Simulation summary

* wurtzite boron phosphide (P63mc, No. 186): DFT-LDA volume of the conventional unit cell (Z = 2) 45.36 Å³
* RbCdInCl6 (P312): r2SCAN+rVV10 volume of the conventional unit cell 275.2 Å³, number of atoms in the cell 9
* MoNb3C2N2 (P3m1, No. 156): HSE volume of the conventional unit cell (Z = 1) 85.63 Å³
* chalcopyrite zinc silicon phosphide (I-42d, No. 122): GGA-PBE volume of the conventional unit cell 310.3 Å³, number of atoms in the cell 16, volume per atom 19.39 Å³
* ZnPbSe2 (P4mm, No. 99): MACE-MPA-0 (machine-learned potential) volume of the conventional unit cell 116.9 Å³, number of formula units Z 1, volume per atom 29.22 Å³
* Y3NiLiCuAl3 (P-62c): PET-OMat-S (machine-learned potential) volume of the conventional unit cell 349.2 Å³, number of atoms in the cell 18, volume per atom 19.40 Å³
* Mg3Pd4Sn (I4/mmm): r²SCAN volume of the conventional unit cell 260.0 Å³, number of atoms in the cell 16
* stannite Cu2CdSiTe4 (I-42m): HSE12s volume of the conventional unit cell 454.3 Å³, number of formula units Z 2, volume per atom 28.40 Å³
* AgZnHgI5 (P1, No. 1): rev-vdW-DF2 volume of the conventional unit cell (8 atoms) 312.1 Å³, volume per atom 39.01 Å³
* Hf6SeS5 (P-62m, No. 189): HSE volume of the conventional unit cell 206.6 Å³, number of formula units Z 1, volume per atom 17.22 Å³
* ScNi6O8 (P-1): PBE+U volume of the conventional unit cell 201.2 Å³, number of formula units Z 1
* KCoO2 (P4/nmm, No. 129): r2SCAN+U volume of the conventional unit cell 114.2 Å³, number of formula units Z 2